DFT results

crystal, space group, case, functional, remark, result
amorphous La–O (40 at.% La and 60 at.% O), -, "Sn dopant on a La site, mean over sites, Fermi level at the valence band's top, against grey Sn and double hcp La", r2SCAN meta-GGA, the same calculation in HSE06 failed its lab check; a learned potential made the glass, formation energy E^f[X^q] at q = +1 2.93 eV; formation energy E^f[X^q] at q = 0 5.70 eV; formation energy E^f[X^q] at q = -1 7.14 eV
Ba7Ca2Mn3V2O20, "R-3m, #166", -, r2SCAN+U, -, first-neighbor distance r(V–O) 1.68 Å; first-neighbor distance r(Mn–O) 1.85 Å; first-neighbor distance r(Ca–O) 2.18 Å; first-neighbor distance r(Ba–O) 2.67 Å